DFT results

Q: What does r2SCAN meta-GGA give for orthorhombic In4AuLa in Cmcm?
A: The bulk modulus B is 65 GPa.

Q: What does r2SCAN+rVV10 shifted to the HSE06 gap give for cubic TlKFr2Br6 in Fm-3m?
A: The refractive index extrapolated to infinite wavelength is 1.83, the electronic part of the relative permittivity (ε_el) is 3.36, the index of refraction n for 589 nm light is 1.91, the E_onset (direct absorption, α = 1/μm) is 2.90 eV, the calculated absorption edge offset above E_g is 0.31 eV and the E_onset (direct absorption, α = 10/μm) is 3.44 eV.

Task: estimate the HSE06+SOC result for ZnIn2Te4 in I-4.
Answer: thermoelectric power of the undoped crystal at 900 K -311 uV/K

Task: estimate the r2SCAN+rVV10 result for monoclinic NpNa2K2S4 in C2/m.
Answer: magnitude of the spin contribution to the neptunium magnetic moment in the presence of SOC 2.78 μ_B

Task: estimate the r2SCAN meta-GGA result for trigonal ScAcTeO6 in P312.
Answer: calculated min. direct gap 3.662 eV

Q: What does r2SCAN meta-GGA give for tetragonal Rh3HfSc2 in P4/mmm?
A: The Sc 3d partial density of states at the Fermi level per eV per Sc atom is 0.47, the Hf 5d partial density of states at the Fermi level per eV per Hf atom is 0.58 and the Rh 4d partial density of states at the Fermi level per eV per Rh atom is 0.57.

Q: What does r2SCAN+rVV10 give for monoclinic TiRbFrSe3 in C2/m?
A: The first-neighbor distance r(Ti–Se) is 2.32 Å, the first-neighbor distance r(Rb–Se) is 3.42 Å and the first-neighbor distance r(Fr–Se) is 3.67 Å.

Task: estimate the r2SCAN+rVV10 result for rhombohedral Y4As3 in R-3m.
Answer: number of 4d electrons per yttrium atom in filled states 1.9, number of 4s electrons per arsenic atom in filled states 1.5, occupied As 4s band centre relative to E_F -10.81 eV, number of 4p electrons per arsenic atom in filled states 3.9 and occupied As 4p band centre relative to E_F -2.77 eV